DFT results

Formula, Space group, Theory, Result
La2BiSb4, "P-4m2, no. 115", r2SCAN+rVV10, unscreened plasma energy of free electrons 3.16 eV; least unscreened plasma energy over polarisations 1.23 eV; lowest plasmon 14.32 eV; sunlight absorbed by an opaque piece 45 %; daylight through a 10 nm film 30 %; width of hyperbolic range 0.00 eV
Ca4Pd2N, "I4/mmm, no. 139", r²SCAN, unscreened plasma energy of free electrons 2.99 eV; least unscreened plasma energy over polarisations 2.24 eV; lowest plasmon 5.82 eV; plasmonic quality −ε1/ε2 at 633 nm 0.10; sunlight absorbed by an opaque piece 56 %; daylight through a 10 nm film 37 %
CaYAuSi3, "Fmmm, no. 69", r²SCAN, unscreened plasma energy of free electrons 3.42 eV; least unscreened plasma energy over polarisations 3.09 eV; lowest plasmon 15.13 eV; sunlight absorbed by an opaque piece 54 %; daylight through a 10 nm film 22 %; width of hyperbolic range 0.00 eV
BaAgAuZn2, "Imm2, no. 44", r²SCAN, unscreened plasma energy of free electrons 4.93 eV; least unscreened plasma energy over polarisations 4.47 eV; lowest plasmon 7.73 eV; plasmonic quality −ε1/ε2 at 633 nm 1.1; sunlight absorbed by an opaque piece 30 %; daylight through a 10 nm film 34 %
SrIr3Si2, "P6/mmm, no. 191", r²SCAN, unscreened plasma energy of free electrons 6.04 eV; least unscreened plasma energy over polarisations 3.45 eV; lowest plasmon 18.47 eV; plasmonic quality −ε1/ε2 at 633 nm 0.51; sunlight absorbed by an opaque piece 36 %
Ba2Zn3Ga4Sn, "P-4m2, no. 115", r²SCAN, unscreened plasma energy of free electrons 4.48 eV; least unscreened plasma energy over polarisations 2.81 eV; lowest plasmon 11.59 eV; sunlight absorbed by an opaque piece 39 %; daylight through a 10 nm film 19 %; width of hyperbolic range 0.00 eV
Rh3PtGe2, "Pmc21, no. 26", r²SCAN, unscreened plasma energy of free electrons 2.96 eV; least unscreened plasma energy over polarisations 2.70 eV; lowest plasmon 22.40 eV; plasmonic quality −ε1/ε2 at 633 nm 0.03; sunlight absorbed by an opaque piece 41 %; daylight through a 10 nm film 22 %
Y6Pd5Pt, "Cmmm, no. 65", r²SCAN, unscreened plasma energy of free electrons 5.91 eV; least unscreened plasma energy over polarisations 5.71 eV; lowest plasmon 11.18 eV; plasmonic quality −ε1/ε2 at 633 nm 0.69; sunlight absorbed by an opaque piece 39 %; daylight through a 10 nm film 49 %
BaAgAu2, "R-3m, no. 166", r²SCAN, unscreened plasma energy of free electrons 4.14 eV; least unscreened plasma energy over polarisations 2.27 eV; lowest plasmon 6.88 eV; plasmonic quality −ε1/ε2 at 633 nm 0.58; sunlight absorbed by an opaque piece 46 %; daylight through a 10 nm film 43 %
Y3RhAg, C2/m, r²SCAN, unscreened plasma energy of free electrons 2.52 eV; least unscreened plasma energy over polarisations 2.29 eV; lowest plasmon 11.94 eV; plasmonic quality −ε1/ε2 at 633 nm 0.25; sunlight absorbed by an opaque piece 44 %; daylight through a 10 nm film 34 %
Ba2Sr2Pt3, C2/m, r²SCAN, unscreened plasma energy of free electrons 1.95 eV; least unscreened plasma energy over polarisations 1.68 eV; lowest plasmon 9.24 eV; sunlight absorbed by an opaque piece 57 %; daylight through a 10 nm film 44 %; width of hyperbolic range 0.00 eV
La2IrAgZn4, "Amm2, no. 38", r²SCAN, unscreened plasma energy of free electrons 3.35 eV; least unscreened plasma energy over polarisations 2.70 eV; lowest plasmon 12.63 eV; plasmonic quality −ε1/ε2 at 633 nm 0.19; sunlight absorbed by an opaque piece 40 %; daylight through a 10 nm film 24 %
Ba3Pd7Al2, "R-3m, no. 166", r²SCAN, unscreened plasma energy of free electrons 3.20 eV; least unscreened plasma energy over polarisations 2.67 eV; lowest plasmon 16.80 eV; plasmonic quality −ε1/ε2 at 633 nm 0.02; sunlight absorbed by an opaque piece 46 %; daylight through a 10 nm film 30 %
Mn3P, "I-4, no. 82", r²SCAN, unscreened plasma energy of free electrons 1.24 eV; least unscreened plasma energy over polarisations 1.12 eV; sunlight absorbed by an opaque piece 45 %; daylight through a 10 nm film 25 %; mean interband ε2 from 800 to 2500 nm 37
YbFe4Al8, "I4/mmm, no. 139", r²SCAN, unscreened plasma energy of free electrons 3.69 eV; least unscreened plasma energy over polarisations 2.96 eV; lowest plasmon 17.40 eV; sunlight absorbed by an opaque piece 43 %; daylight through a 10 nm film 29 %; width of hyperbolic range 0.00 eV
LaYPdZn, "Amm2, no. 38", r²SCAN, unscreened plasma energy of free electrons 3.46 eV; least unscreened plasma energy over polarisations 3.03 eV; lowest plasmon 11.92 eV; plasmonic quality −ε1/ε2 at 633 nm 0.63; sunlight absorbed by an opaque piece 39 %; daylight through a 10 nm film 38 %